| Formula | Space group | Theory | Result |
|---|---|---|---|
| NiGeO3 | Pna21 | r2SCAN+U | cell volume V 416.4 Å³; number of formula units Z 8 |
| sodium cadmium aluminum sulfide (NaCd2AlS4) | I-42m, #121 | vdW-DF3-opt2 | cell volume V (16 atoms) 384.4 Å³ |
| vanadium molybdenum germanide (VMoGe4) | C2/m, #12 | PBEsol | cell volume V (12 atoms) 174.7 Å³; volume per atom 14.56 Å³ |
| C2 Ge1 Sn1 | P-4m2, #115 | HSE06 | volume of the conventional unit cell 110.4 Å³; number of formula units Z 2 |
| potassium manganese telluride (K2MnTe2) | Ibam, #72 | PBE | unit-cell volume (Z = 4) 751.2 Å³ |
| cadmium beryllium sulfide (CdBeS2) | I-42d, #122 | r²SCAN | volume of the unit cell 304.6 Å³; number of atoms in the cell 16 |
| platinum silicide (PtSi) | Pm-3m, #221 | PBEsol | cell volume V 28.44 Å³; number of atoms in the cell 2 |
| cesium magnesium phosphide (CsMgP) | P4/nmm, #129 | SCAN+rVV10 | volume of the conventional unit cell 171.0 Å³; number of atoms in the cell 6; volume per atom 28.49 Å³ |
| lanthanum platinum indium oxide (LaPtInO6) | P312, #149 | optB88-vdW | volume of the unit cell (9 atoms) 131.9 Å³ |
| molybdenum tungsten aluminum oxide (Mo2WAl3O12) | C2/m, #12 | r²SCAN | conventional cell volume 360.0 Å³; number of atoms in the cell 36 |
| In2 S2 Se1 Si1 | P-1, #2 | r2SCAN+rVV10 | volume of the unit cell (12 atoms) 309.7 Å³ |
| M'-LuTaO4 | - | PET-OMat-S (machine-learned potential) | cell volume (Z = 2) 150.7 Å³ |
| K2TlPO4 | I-42m | PBEsol | volume of the unit cell 279.8 Å³; number of formula units Z 2 |
| La2ScIr4Ga3 | P-4m2 | r²SCAN | volume of the unit cell 195.3 Å³; number of atoms in the cell 10; volume per atom 19.53 Å³ |
| magnesium copper oxide (Mg3CuO4) | Pm-3m, #221 | HSE06 | volume of the conventional unit cell 73.96 Å³; number of atoms in the cell 8 |
| sodium holmium sulfide (NaHoS2) | R-3m, #166 | r2SCAN+rVV10 | unit cell volume (hexagonal axes) 263.0 Å³; number of atoms in the cell 12; volume per atom 21.92 Å³ |
| intermetallic Fe4CoNi15 | P4/mmm, #123 | MACE-MPA-0 (machine-learned potential) | unit cell volume 222.5 Å³; number of atoms in the cell 20; volume per atom 11.13 Å³ |
| GaAl3Sb2As2 | Pmm2 | r²SCAN | unit cell volume 207.8 Å³; number of formula units Z 1 |
| Sr3BCNCl2 | Pnma | r²SCAN | unit-cell volume 695.0 Å³; number of formula units Z 4 |
| Be2 Ge2 P3 Sb1 | C2, #5 | HISS+SOC | volume of the conventional unit cell 302.2 Å³; number of formula units Z 2 |
| calcium manganese arsenide (Ca2MnAs2) | Cmc21, #36 | r²SCAN | unit cell volume (20 atoms) 488.2 Å³ |
| Cd1 Se2 Te5 Zn6 | R3m, #160 | MACE-MPA-0 (machine-learned potential) | volume of the unit cell (hexagonal axes) 1217 Å³; number of formula units Z 3 |
| K4 O7 P2 | P63/mmc, #194 | HSE06 | unit cell volume (Z = 2) 458.6 Å³ |
| gold tin antimonide (AuSnSb2) | Cmmm, #65 | PET-OMat-S (machine-learned potential) | unit cell volume (Z = 2) 213.5 Å³; volume per atom 26.68 Å³ |